Calculated properties

Compound  Symmetry  Theory  Remark  Result
tetragonal As2 Co1 Li2 Mn1  P-4m2  PBEsol  doubtful; another spin order may be lower  magnetic moment 1.63 μB per formula unit
hexagonal Ge2 Ti1  P6_222  r2SCAN  -  total spin moment per formula unit 0.00 μB
LaBN2  R-3c  r2SCAN+rVV10  -  net moment 0.00 μB/formula unit
Pd4Ag3Cd  I4/mmm  PBEsol  -  magnetic moment 0.00 μB/formula unit
tetragonal Ag1 Fe1  P4/mmm  PBEsol  -  magnetic moment per formula unit 2.83 μB
Cs3BiO3  I-43m  HSE06  -  total spin moment per formula unit 0.00 μB
cubic In3 S4  Fd-3m  r2SCAN+rVV10  -  total magnetic moment 0.00 μB/formula unit
SbSi2Te4  C2/m  r2SCAN+rVV10  -  net magnetic moment 0.00 μB per formula unit
trigonal Ba1 K4 O4 Sr1  P-3m1  r2SCAN  -  magnetic moment per formula unit 0.00 μB
trigonal Co2 Zn1  P-3m1  r2SCAN+rVV10  -  total spin moment per formula unit 0.00 μB
rhombohedral In2 Se1 Te2  R-3m  r2SCAN+rVV10  -  net magnetic moment 0.00 μB/formula unit
monoclinic Cr1 I3  C2/m  r2SCAN+U+rVV10  -  magnetic moment per formula unit 3.0 μB
rhombohedral Bi1 O3 Zn1  R3  HSE06  -  total magnetic moment 0.00 μB/formula unit
monoclinic Cu16 O32 Ta1 Y7  C2  r2SCAN+U  the magnetic order is undecided  net magnetic moment 0.00 μB per formula unit
tetragonal Mn1 Te2 Zn1  P-4m2  PBEsol  not the ground state  magnetic moment per formula unit 4.94 μB
tetragonal Cu1 Ni1 Sb1  P4/nmm  r2SCAN  -  magnetic moment 0.00 μB per formula unit